With r2SCAN, we obtain for Ni2SbTe2 (P63/mmc) a conventional cell volume (Z = 2) of 217.4 Å³.

Calculations on monoclinic In₃Bi₂ (No. 15) with r2SCAN+rVV10 yield a conventional cell volume (20 atoms) of 613.2 Å³.

Calculations on orthorhombic Ge₁₁Si₅O₃₂ (No. 65) with r2SCAN yield a conventional cell volume (96 atoms) of 845.8 Å³.

Calculations on orthorhombic Na₂ZnCl₂Br₂ (No. 65) with PET-OMat-S (machine-learned potential) yield a conventional cell volume (14 atoms) of 370.2 Å³ and a volume per atom of 26.44 Å³.

With r2SCAN+rVV10, we obtain for nitronium nitrate (N2O5) (P63/mmc) a conventional cell volume of 158.3 Å³ and a number of atoms in the cell of 14.

Calculations on tetragonal K₂ScAlO₄ (No. 82) with r2SCAN yield a conventional cell volume (16 atoms) of 256.6 Å³.

With r2SCAN+rVV10, we obtain for orthorhombic CsWNSe₂ (No. 57) a conventional cell volume of 585.0 Å³ and a number of atoms in the cell of 20.

With r2SCAN, we obtain for monoclinic TaSeS (No. 6) a conventional cell volume of 132.1 Å³ and a number of atoms in the cell of 6.

With LDA, we obtain for Pb (Fm-3m) a conventional cell volume of 115.9 Å³ and a number of atoms in the cell of 4.

With r2SCAN, we obtain for Zn6Ga2Al (C2/m) a conventional cell volume (18 atoms) of 294.7 Å³.

Calculations on rhombohedral Pd₄InGa₃ (No. 146) with r2SCAN yield a conventional cell volume (hexagonal axes) of 374.4 Å³ and a number of atoms in the cell of 24.

With PBEsol, we obtain for tetragonal KHI₂ (No. 140) a conventional cell volume (16 atoms) of 537.6 Å³ and a volume per atom of 33.60 Å³.

Calculations on tetragonal BaSr₂PbF₈ (No. 139) with r2SCAN0 yield a conventional cell volume of 411.4 Å³ and a number of formula units Z of 2.

With PBEsol, we obtain for monoclinic Sb₂WO₆ (No. 12) a conventional cell volume (Z = 4) of 493.8 Å³.

With r2SCAN, we obtain for monoclinic Ca₃ZnPu₂N₆ (No. 12) a conventional cell volume (24 atoms) of 346.6 Å³.

Calculations on RbTlZn2P2 (P-3m1) with LDA yield a conventional cell volume (6 atoms) of 137.9 Å³ and a volume per atom of 22.98 Å³.

Calculations on Mg2PbGeAs4 (I-4) with r2SCAN yield a conventional cell volume of 430.1 Å³ and a number of atoms in the cell of 16.

With HSE06, we obtain for tetragonal ZrGaAl₂ (No. 139) a conventional cell volume (8 atoms) of 139.9 Å³ and a volume per atom of 17.49 Å³.

With r2SCAN+rVV10, we obtain for triclinic TaSb₃O₈ (No. 2) a conventional cell volume of 156.2 Å³ and a number of formula units Z of 1.

Calculations on trigonal Li₂Ge₃SiTe₅ (No. 156) with r2SCAN+rVV10 yield a conventional cell volume (11 atoms) of 273.6 Å³.

Calculations on monoclinic ZrAg₄As₃ (No. 11) with r2SCAN+rVV10 yield a conventional cell volume (Z = 4) of 581.4 Å³.

With MACE-MPA-0 (machine-learned potential), we obtain for rhombohedral Ta₃Mo₄ (No. 160) a conventional cell volume (hexagonal axes, 21 atoms) of 350.2 Å³.

Calculations on monoclinic Y₂ScRh₃Ni₆ (No. 12) with GAM yield a conventional cell volume (Z = 2) of 363.0 Å³.

With PET-MAD-S 1.6 (machine-learned potential), we obtain for rhombohedral KYS₂ (No. 166) a conventional cell volume (hexagonal axes, 12 atoms) of 311.0 Å³.

Calculations on cubic BaSr₃ (No. 225) with PBE yield a conventional cell volume (16 atoms) of 900.3 Å³.

Calculations on orthorhombic TaTiSi₂ (No. 65) with LDA yield a conventional cell volume of 116.3 Å³ and a number of atoms in the cell of 8.

Calculations on orthorhombic PrIrPt (No. 74) with PBEsol yield a conventional cell volume (Z = 4) of 217.5 Å³ and a volume per atom of 18.12 Å³.

With r2SCAN, we obtain for hexagonal CaSO₄ (calcium sulphate) (No. 181) a conventional cell volume of 265.5 Å³, a number of formula units Z of 3 and a volume per atom of 14.75 Å³.

Calculations on hexagonal TaC (tantalum monocarbide) (No. 194) with PET-OMat-S (machine-learned potential) yield a conventional cell volume of 52.79 Å³ and a number of formula units Z of 2.

With r2SCAN, we obtain for monoclinic Ga₄TeSeS₂ (No. 8) a conventional cell volume of 388.7 Å³ and a number of formula units Z of 2.

Calculations on MgSe2O5 (Pbcn) with r2SCAN yield a conventional cell volume (32 atoms) of 428.5 Å³.

With r2SCANh, we obtain for rhombohedral Ag₂TaNbO₆ (No. 146) a conventional cell volume (hexagonal axes) of 363.6 Å³ and a number of formula units Z of 3.